DFT results

Formula & Symmetry & Method & Result \\
\hline
BaRh2Zn2 & #139 & r²SCAN & states at the Fermi level per eV per atom of its element (Ba 5d) 0.28; states at the Fermi level per eV per atom of its element (Rh 4d) 0.43; states at the Fermi level per eV per atom of its element (Zn 3d) 0.008 \\
Sr2Cu4AuAs3 & P-4m2 & r²SCAN & states at the Fermi level per eV per atom of its element (Sr 4d) 0.16; states at the Fermi level per eV per atom of its element (Cu 3d) 0.14; states at the Fermi level per eV per atom of its element (Au 5d) 0.072; states at the Fermi level per eV per atom of its element (As 4s) 0.015; states at the Fermi level per eV per atom of its element (As 4p) 0.42 \\
Y8Ge3Te4S & #166 & r2SCAN+rVV10 & states at the Fermi level per eV per atom of its element (Y 4d) 0.44; states at the Fermi level per eV per atom of its element (Ge 4s) 0.002; states at the Fermi level per eV per atom of its element (Ge 4p) 0.082; states at the Fermi level per eV per atom of its element (Te 5s) 0.002; states at the Fermi level per eV per atom of its element (Te 5p) 0.062; states at the Fermi level per eV per atom of its element (S 3p) 0.034 \\
Ba8AgN2 & #12 & r2SCAN+rVV10 & states at the Fermi level per eV per atom of its element (Ba 5d) 0.58; states at the Fermi level per eV per atom of its element (Ag 4d) 0.010; states at the Fermi level per eV per atom of its element (N 2p) 0.14 \\